[r2SCAN+rVV10] C7H7BF3KO [Pca21]: energy above the convex hull = 201 meV atom⁻¹, cohesive energy of the solid = 5.00 eV/atom, density ρ = 1.64 g/cc
[DFT (r2SCAN)] Ca2Zn3Al4Sn [P-4m2]: DOS(E_F) = 0.20 per eV per atom
[DFT (r2SCAN)] Ag2MgSnS4 [P-42m]: density ρ = 4.24 g/cc, energy relative to competing phases = 22 meV atom⁻¹, cohesive energy of the solid = 3.47 eV/atom
[DFT (r2SCAN)] CuAlHfS4 [Imma], for T = 300 K: median mean free path Λ of thermal energy carriers = 88 nm, median group velocity v_g of the heat carriers = 2.6 km s⁻¹, κ-weighted median phonon relaxation time = 28 ps
[DFT (r2SCAN)] Zr5FePb3 [P63/mcm]: shortest Zr–Fe bond length = 2.67 angstrom, distance between nearest zirconium atoms = 2.96 angstrom, shortest Zr–Pb bond length = 3.00 angstrom
[DFT (r2SCAN)] BiCoSe [P213]: electron effective mass m_n* (density of states) = 4.4 mₑ, effective density of states in the conduction band at 300 K = 2.3e+20 per cm³, energy of the next conduction band above the lowest one = 0.00 eV, effective hole mass = 0.52 mₑ, hole DOS mass m_dh = 2.7 mₑ, valence band effective density of states N_v at 300 K = 1.1e+20 per cm³
[r2SCAN+rVV10] sodium tricyanomelaminate trihydrate (C6H6N9Na3O3) [P-62c]: bulk modulus B_0 = 31 GPa
[SevenNet-0 (machine-learned potential)] TaMoRu3Co3 [P4mm]: bulk modulus B_0 = 244 GPa
[r2SCAN+rVV10] Cs2HgPuCl6 [Pmmn]: band center ε_5f − E_VBM of occupied Pu states = -1.63 eV, Cl 3p electron count per atom (filled states) = 5.4, band center ε_3p − E_VBM of occupied Cl states = -2.65 eV
[r2SCAN+rVV10] TlTbS2 [R-3m]: G-modulus = 30 GPa, E = 76 GPa
[DFT-LDA] Ta2PdNiSi4 [Pm]: density of electronic states g(E) within roughly 0.2 eV on either side of the Fermi level = 0.428 states/eV per atom
[r2SCAN+rVV10] MgPd(110)/InSe(0001) [P63/mmc] junction: minimum distance across the interface d_min = 2.56 angstrom, dipole-induced potential shift at the interface = -0.39 eV
[r2SCAN+rVV10] Hg0.257Zn0.743Se [F-43m], random mixed crystal: formation enthalpy = -0.66 eV/atom
[r2SCAN with spin–orbit coupling] ScCr2B6 [P6/mmm]: m_L(Sc) with spins along the c direction = -0.002 μ_B, m_L(Sc) with spins along the a direction = -0.002 μ_B
[r2SCAN+rVV10 with HSE06 band edges] Ca2SiSe4 [Pnma], Se_i defect: zero-phonon line for hole capture in charge state -2 = 2.12 eV, lattice relaxation energy for hole capture by the -2 charge state = 0.69 eV, average phonon energy for hole capture in charge state -2 = 20 meV, crossing-point barrier for nonradiative multiphonon hole capture by the center in charge state -2 = 0.75 eV, luminescence band maximum for radiative capture of a hole by the defect with charge -2 = 1.43 eV, emission linewidth at 300 K for hole capture by the -2 charge state = 0.45 eV
[r2SCAN+rVV10] ZrNiAl2 [Cmcm], (170) face, non-spin-polarized: surface energy per unit area = 2.25 J/m2
[DFT (r2SCAN)] divanadium carbide (V2C) [P42/mnm], (210) face: work function Φ = 4.34 eV
[hybrid DFT (HSE06)] SnNbF7 [P21/m]: calculated energy band gap = 4.42 eV
[r2SCAN+rVV10] TiC(100)/β-W(100) junction: W_sep = 4.32 J/m2, minimum distance across the interface d_min = 2.17 angstrom, work function difference (TiC minus W) = -0.45 eV
[r2SCAN+U+rVV10] Fr3Co2Br8 [R-3m]: total DOS at the Fermi energy calculated with SOC = 0.60 per eV per atom
[DFT (r2SCAN)] CoSi2 on Ge(001): interfacial energy per unit area (γ_int) = 1.49 J/m2
[hybrid DFT (HSE06)] Ru2CuNiAl4 [P4mm]: formation enthalpy = -0.71 eV/atom
[GFN1-xTB (tight binding)] Pb6SSe5 [C2/m], biaxially strained by -0.5% in the (100) plane: total energy per atom referenced to zero strain = 0.223 meV atom⁻¹, mean in-plane stress (negative in compression) = -0.326 GPa
[DFT (r2SCAN)] BaAg2Ge2 [I4/mmm]: superconducting gap Δ = 0.026 meV, London penetration depth λ_L = 45 nm, ξ = 4700 nm, electronic specific heat coefficient γ including electron-phonon enhancement = 5.7 mJ/(K² mol of formula units), Fermi-level density of states g(E_F) summed over spin = 0.35 per eV per atom, ω_p = 5.2 eV
[r2SCAN+rVV10] MgBi [C2/m]: ρλ along the worst axis = 98.4 ×10⁻¹⁶ Ω m²
[rVV10] TiNb3S4Se4 [P3m1], under an applied pressure of 1.5 GPa: density of electronic states g(E) within roughly 0.4 eV on either side of the Fermi level = 0.589 states/eV per atom, spin polarization near E_F = -4.85 %, maximum local spin moment = 0.300 μ_B
[DFT (r2SCAN)] Mn6Ga5Al [Cmmm]: d ln μ/d ln V of the magnetic moment μ = 0.79, bulk modulus of elasticity = 99.2 GPa
[DFT (r2SCAN)] CuZn2(PO4)2 [P-1], at 600 K: frequency below which phonons contribute 50% of κ_L = 61 cm-1, frequency below which phonons contribute 90% of κ_L = 181 cm-1
[r2SCAN+rVV10] NaCl(100)/AlP(100) junction: W_sep = 0.541 J/m2, minimum distance across the interface d_min = 2.77 angstrom, dipole-induced potential shift at the interface = -2.42 eV
[r2SCAN+rVV10] NbAsSe5 [P21/m] (remark: metallic, and in good metals electrons carry most of the heat): bulk-to-shear modulus ratio = 1.60, P-wave velocity V_P = 3.24 km s⁻¹, speed of sound (transverse waves) = 1.89 km s⁻¹, average acoustic velocity = 2.10 km s⁻¹, Θ_D = 220 K, lower limit of lattice thermal conductivity = 0.49 W m⁻¹ K⁻¹
[MEAM (force field)] VPd3 [P63/mmc], biaxially strained by +0.75% in the (0001) plane: total energy per atom referenced to zero strain = 1.752 meV atom⁻¹, mean in-plane stress (negative in compression) = 2.528 GPa
[DFT (r2SCAN)] Ba2LaNbO6 [C2/m], +1% uniaxial strain along [010]: cell parameter a = 10.52 angstrom, unit-cell edge length b = 6.153 angstrom, cell length c = 6.146 angstrom, density ρ = 6.154 g/cc, nearest-neighbor distance averaged over all atoms = 2.180 angstrom, d_min(Nb–first shell) = 2.002 angstrom